{"formula": "Sr₃Y₄S₈", "sg": "C2/m, #12", "xc": "r2SCAN+rVV10", "ε″ (interband, 3 eV)": 0.16, "ε″ (interband, 5 eV)": 4.0}
{"formula": "AgGa₅Te₈", "sg": "P-42m, #111", "xc": "hybrid DFT (HSE06)", "theoretical E_g [eV]": 1.0}
{"formula": "Sr2Sc2O5", "sg": "Pbam", "case": "at 6 GPa", "xc": "rigid-ion Morse (force field)", "average volume per atom [A^3/atom]": 14}
{"formula": "Ba₃MgGe₂", "sg": "Ibam, #72", "xc": "DFT (r2SCAN)", "Ba a-axis RMS displacement at 298 K [Å]": 0.129, "√⟨u_b²⟩ of Ba at 298 K [Å]": 0.134, "298 K rms displacement ⟨u_c²⟩^(1/2) of barium atoms [Å]": 0.135, "Mg a-axis RMS displacement at 298 K [Å]": 0.128, "√⟨u_b²⟩ of Mg at 298 K [Å]": 0.116, "298 K rms displacement ⟨u_c²⟩^(1/2) of magnesium atoms [Å]": 0.131}
{"formula": "Ti₂Sn", "sg": "P6₃/mmc, #194", "case": "[1-100], [0001] shear strain component = +3.6%", "xc": "DFT (PBEsol)", "total energy per atom referenced to zero strain [meV/atom]": 3.854, "shear stress τ [GPa]": 1.929}
{"formula": "Mg₃Pt₂Ga₃", "sg": "Cmcm, #63", "xc": "DFT (r2SCAN)", "worst-axis ρ_0λ [×10⁻¹⁶ Ω m²]": 21.3}
{"formula": "C₆H₁₆Cl₂N₂", "sg": "P2₁/c, #14", "xc": "r2SCAN+rVV10", "average on-site harmonic force constant for carbon [N/m]": 811, "average on-site harmonic force constant for hydrogen [N/m]": 230, "average on-site harmonic force constant for nitrogen [N/m]": 924, "average on-site harmonic force constant for chlorine [N/m]": 38}
{"formula": "Sr₂InO₄", "sg": "I4/mmm, #139", "xc": "hybrid DFT (HSE06)", "c33 [GPa]": 207.0, "c44 [GPa]": 46.12, "Poisson's ratio ν_H in the Hill approximation": 0.293, "longitudinal sound speed in the polycrystalline material [km s⁻¹]": 5.676, "aggregate shear-wave velocity V_S [km s⁻¹]": 3.070, "Debye temperature (elastic) [K]": 411.3}
{"formula": "Ag₃Bi₃AlS₈", "sg": "R-3m, #166", "xc": "DFT (r2SCAN)", "per-atom electron population of the occupied Ag(4d) states": 9.8, "E_F-referenced center of mass of the occupied Ag 4d partial DOS [eV]": -3.45, "per-atom electron population of the occupied Bi(6s) states": 1.9, "E_F-referenced center of mass of the occupied Bi 6s partial DOS [eV]": -10.39, "per-atom electron population of the occupied Bi(6p) states": 2.2, "per-atom electron population of the occupied Al(3p) states": 1.7}
{"formula": "As₂Se₂S", "sg": "C2/m, #12", "case": "F-on-S substitution (FS)", "xc": "r2SCAN+rVV10 with HSE06 band edges", "0–0 transition energy for electron capture starting from charge state 0 [eV]": 0.67, "structural relaxation energy after a defect of charge 0 captures an electron [eV]": 0.40, "average phonon energy for electron capture in charge state 0 [meV]": 19, "lower-bound estimate of the Huang–Rhys parameter S for electron trapping in charge state 0": 21.3, "classical nonradiative multiphonon (NMP) barrier for electron capture in charge state 0 [eV]": 0.04}
{"formula": "La₂YZrP₄", "sg": "P2/m, #10", "xc": "DFT (r2SCAN)", "shortest Zr–P bond length [Å]": 2.74, "shortest Y–P bond length [Å]": 2.82, "shortest La–P bond length [Å]": 2.93}
{"formula": "Hg₂O(NO₃)", "sg": "P2₁/c, #14", "xc": "r2SCAN and r2SCAN+rVV10", "static ε_r": 10}